Computed values

compound, space group, theory, bulk modulus [GPa]
CoNi3Si4, Pm, r2SCAN, 190